Computed values

* LiAl2IO6 in R3: PET-OMat-S (machine-learned potential) conventional cell volume (hexagonal axes, Z = 3) 311.1 Å³, volume per atom 10.37 Å³
* Gd2Ge2O7 (gadolinium digermanate) in P1: r²SCAN cell volume 859.3 Å³, number of atoms in the cell 66
* Pb3Se2Te in C2/c: PET-OMAD-S (machine-learned potential) unit cell volume (Z = 4) 721.9 Å³, volume per atom 30.08 Å³
* Be3ZnSe4 in P-43m: PET-OMat-S (machine-learned potential) conventional cell volume (Z = 1) 150.9 Å³
* Mg2GeS4 in P-3m1: GGA-PBEsol cell volume V (Z = 2) 283.1 Å³
* MnCdZn14Ge16As24P8 in P1: r²SCAN unit cell volume (64 atoms) 1412 Å³
* V2PdSi2 in Immm: HSE03 cell volume 135.5 Å³, number of atoms in the cell 10
* La8Al2Sb2SeS3 in C2/m: HSE unit cell volume 955.2 Å³, number of atoms in the cell 32
* HfGe2SiO8 in Cmmm: GGA-PBEsol cell volume (Z = 2) 234.0 Å³, volume per atom 9.748 Å³
* RbVSe2 in I-4m2: GGA-PBEsol unit-cell volume (8 atoms) 219.1 Å³
* ZrTiNb4N6 in C2: r²SCAN volume of the unit cell (24 atoms) 258.9 Å³, volume per atom 10.79 Å³
* ScRh5 in Cmmm: r²SCAN volume of the conventional unit cell (12 atoms) 173.8 Å³
* CuAu-ordered GaInSb2 in P-4m2: PET-OMAD-S (machine-learned potential) unit cell volume 126.0 Å³, number of atoms in the cell 4
* NiMo in Pm-3m: GGA-PBE unit cell volume 26.83 Å³, number of formula units Z 1
* CClF3 in Cmc21: LDA unit cell volume (Z = 4) 247.2 Å³, volume per atom 12.36 Å³
* Ag2SnWS6 in R3: GGA-PBE conventional cell volume (hexagonal axes) 636.9 Å³, number of formula units Z 3